First-principles data

Pd5ScS [P4/mmm, #123]
functional: OFR2
DOS within ~0.4 eV of E_F: 0.426 states/eV per atom

HfMgN2 [I41/amd, #141]
functional: DFT (r2SCAN)
bandgap pressure coefficient α_P: -13.1 meV/GPa
calculated band-gap deformation potential dE_g/d ln V: 2.64 eV
calculated dE_g^dir/d ln V: 2.64 eV
bulk modulus −V(∂P/∂V): 201 GPa

TaY3O7 [Cmcm, #63], O-site vacancy (V_{O}), lattice site 16h, frac. coords 0.2 0.38 0.53, in the growth limit where the defect forms most readily
functional: r²SCAN with HSE06 band edges
remark: The perfect crystal gains by a distortion that a defect or a carrier set off in another calculation, so it is probably unstable at 0 K, and these numbers are for the undistorted form
defect formation energy of the +2 charge state for E_F at the valence band edge: -6.47 eV
defect formation energy of the +1 charge state for E_F at the valence band edge: -2.45 eV
defect formation energy of the 0 charge state for E_F at the valence band edge: 1.36 eV
defect formation energy of the -1 charge state for E_F at the valence band edge: 5.46 eV
defect formation energy of the -2 charge state for E_F at the valence band edge: 9.66 eV

HfBi2SrO6 [R3, #146], under 3 GPa pressure
functional: hybrid DFT (HSE06)
lattice parameter along the a axis: 5.969 Å
unit-cell parameter c: 14.83 Å
ρ_calc: 8.495 g/cm³
avg. NN distance r_NN: 2.158 Å
minimum first-shell coordination distance d_min of O: 2.041 Å
d_max from O to its first coordination shell: 2.408 Å

IrVSi [Pnma, #62]
functional: DFT (r2SCAN)
Θ_CW: -350 K
magnon bandwidth: 280 meV

MnBiS2Cl [Pnma, #62], T/K = 300
functional: DFT (r2SCAN)
κ_ph ∥ a: 1.2 W m-1 K-1
lattice thermal conductivity along the b axis: 2.0 W m-1 K-1
κ_lat (c axis): 0.92 W m-1 K-1

AlBiBa2S5 [Pnma, #62], (011) face, outermost layer BaS, subsurface BiS2, from the bulk band edges
functional: r²SCAN+rVV10
surface ionisation energy: 5.1 eV

MnBe2I8 [C2/m, #12]
functional: r²SCAN+U+rVV10
average volume per atom: 34 Å3/atom

PtIr9Rh2 [P4/mmm, #123]
functional: DFT (r2SCAN)
average volume per atom: 14 Å3/atom

Rb3Zn2F8 [R-3m]
functional: hybrid DFT (HSE06)
calculated single-spin-channel band gap: 7.78 eV

Ta4NbRh [Cmmm]
functional: DFT (r2SCAN)
absorption cross section per unit volume of a small sphere in water from 400 to 700 nm: 10 μm²/μm³
absorption cross section per unit volume of a small sphere in water from 700 to 1350 nm: 3.2 μm²/μm³

In8Rh4Ca [I4/mmm, #139]
functional: DFT (r2SCAN)
first-neighbor distance r(Rh–In): 2.77 Å
first-neighbor distance r(Ca–In): 3.12 Å

Ag2TeF6 [P42/mnm, #136], p-type transport
functional: HSE06 + SOC
absolute Seebeck coefficient S(T = 600 K) at doping level N = 1e+18 cm⁻³: 738 uV/K
absolute Seebeck coefficient S(T = 600 K) at doping level N = 1e+19 cm⁻³: 540 uV/K
absolute Seebeck coefficient S(T = 600 K) at doping level N = 1e+20 cm⁻³: 341 uV/K
absolute Seebeck coefficient S(T = 600 K) at doping level N = 1e+21 cm⁻³: 141 uV/K

Y-211 (Y211)
functional: r²SCAN+U
mean local plus induced spin moment per Cu atom: 1 μ_B

RhY3Ge3 [C2/m, #12]
functional: DFT (r2SCAN)
remark: metallic, and in good metals electrons carry most of the heat
Pugh's ductility index (B/G): 1.62
speed of longitudinal sound waves: 5.13 km/s
S-wave velocity V_S: 2.98 km/s
Debye-averaged speed of sound: 3.31 km/s
θ_Debye: 356 K
κ_L,min: 0.81 W m-1 K-1

Cr2CoSeS3 [Imm2, #44], T/K = 600
functional: DFT (r2SCAN)
κ_L along a in a single 100 nm grain: 4.5 W m-1 K-1
lattice contribution to the thermal conductivity along b within one grain of size 100 nm: 4.5 W m-1 K-1
intragrain lattice thermal conductivity along c for a grain size of 100 nm: 4.0 W m-1 K-1

PaCe2O6 [Immm, #71]
functional: DFT (r2SCAN)
net spin moment: 0.1 Bohr magnetons per atom

Cs5TlSc2B4O12 [P-3m1, #164]
functional: DD-r²SCANH with spin-orbit coupling
energy by which the lowest direct gap exceeds the band gap with the DD-r2SCANH functional: 0.00 eV

AlPd6Sb2 [P-62m, #189]
functional: DFT (r2SCAN)
ω_p: 3.78 eV
square root of the mean-square Fermi velocity: 7.24 ×10⁵ m/s
electrical resistivity times electron MFP: 26.3 ×10⁻¹⁶ Ω m²
minimum plasma energy ħω_p: 3.74 eV
max. plasma freq.: 3.80 eV
product of resistivity and electron mean free path along the most favourable axis: 24.8 ×10⁻¹⁶ Ω m²

Au4La3Si2 [C2/m, #12]
functional: DFT (r2SCAN)
reflectance at 450 nm: 40 %
reflectance at 550 nm: 47 %
reflectance at 633 nm: 54 %
reflectance at 650 nm: 55 %

Cu2SiTe2S [Imm2, #44]
functional: DFT (r2SCAN)
E_form: -0.2 eV/atom

MnRbCl2F [P4/mmm, #123]
functional: r²SCAN+U
antiferromagnetic-to-paramagnetic transition temperature: 77 K
mean-field ordering temperature: 113 K
Θ_CW: -130 K
magnon bandwidth: 12 meV
max. magnon speed: 5.8 km/s
magnon velocity (minimum): 3.2 km/s

Fe2V4O13 [P21/c]
functional: r²SCAN+U shifted to the HSE06 gap
n(589 nm) at 42° from c: 2.15
589 nm refractive index along an indicatrix axis inclined at 30° to a: 2.16
b-axis refractive index at 589 nm: 2.19

SrCdZn2O4 [I-42m], (110) surface
functional: DFT (r2SCAN)
surface energy: 0.6 J m⁻²